Calculated properties

r2SCAN with HSE06 band edges run on beta-beryllium monoxide, O_i finished: number of singly occupied orbitals in the +1 charge state = 1, number of singly occupied orbitals in the 0 charge state = 0.00, number of singly occupied orbitals in the -1 charge state = 1, number of singly occupied orbitals in the -2 charge state = 0.00
r2SCAN+U shifted to the HSE06 gap run on K2Ni(NO3)4 in Cc finished: refractive index n at 30° from [100] (λ = 589 nm) = 1.58, refractive index at 589 nm at 22° to the c axis = 1.63, n (E ∥ b, λ = 589 nm) = 1.63
r2SCAN+rVV10 run on Fm-3m MgO(100) grown on P-3m1 SrZn2As2(10-11) finished: interface separation energy = 0.487 J/m2, shortest nearest-neighbour distance across the interface = 2.24 angstrom, interface dipole (ID) = -0.814 eV
r2SCAN run on Y5PdAg4 in P4/mmm, No. 123 finished: enthalpy of formation = -0.43 eV atom⁻¹